Formula	Space group	Theory	Result
Na2OsBr6	P21/c	HSE06 hybrid DFT	calculated smallest direct band-gap energy Eg,dir 1.54 eV
rhombohedral Ag3 Au1 O2	R-3m	HSE06 hybrid DFT	calculated smallest direct band-gap energy Eg,dir 1.61 eV; calculated fundamental gap including spin–orbit effects 1.62 eV; calculated Eg^dir (with SOC) 1.68 eV
perovskite RbVF3	-	HSE06 hybrid DFT	calculated smallest direct band-gap energy Eg,dir 4.31 eV
orthorhombic Br1 Pu1 S1	Pmmn	HSE06 hybrid DFT	calculated smallest direct band-gap energy Eg,dir 2.83 eV
monoclinic F1 Ga1 O4 S1	C2/c	r2SCAN meta-GGA	calculated smallest direct band-gap energy Eg,dir 4.97 eV
triclinic B2 Co1 Li3 O6	P-1	HSE06 hybrid DFT	calculated smallest direct band-gap energy Eg,dir 3.08 eV
rhombohedral Hg1 Sn2 Sr4	R-3m	r2SCAN meta-GGA	calculated smallest direct band-gap energy Eg,dir 0.86 eV; calculated fundamental gap including spin–orbit effects 0.24 eV
monoclinic N2 Sc4 Se3	C2/m	r2SCAN meta-GGA	calculated smallest direct band-gap energy Eg,dir 1.74 eV
BeGa2O4	P21/m	HSE06 hybrid DFT	calculated smallest direct band-gap energy Eg,dir 4.84 eV
C8H16Cl2O2Pt	C2/c	HSE06 hybrid DFT	calculated smallest direct band-gap energy Eg,dir 4.36 eV; calculated fundamental gap including spin–orbit effects 4.11 eV; calculated Eg^dir (with SOC) 4.14 eV
monoclinic Au1 Cu1 S4	P21/m	HSE06 hybrid DFT	calculated smallest direct band-gap energy Eg,dir 1.73 eV; calculated fundamental gap including spin–orbit effects 1.23 eV; calculated Eg^dir (with SOC) 1.77 eV
monoclinic Co3 Cu1 O4	C2/m	r2SCAN+U	calculated smallest direct band-gap energy Eg,dir 1.17 eV